Simulation summary

r²SCAN gives InAsF6 (R-3m) a unit cell volume (hexagonal axes, Z = 3) of 372.0 Å³ and a volume per atom of 15.50 Å³.
r²SCAN predicts that Zn3RuSc2 (No. 166) has a unit cell volume (hexagonal axes, Z = 3) of 290.9 Å³ and a volume per atom of 16.16 Å³.
r²SCAN+rVV10 predicts that Ni6Mn2Mg (No. 69) has a unit cell volume of 422.3 Å³ and a number of formula units Z of 4.
r²SCAN+rVV10 predicts that CuH3IO6·H2O (P212121) has a unit cell volume of 509.6 Å³ and a number of atoms in the cell of 56.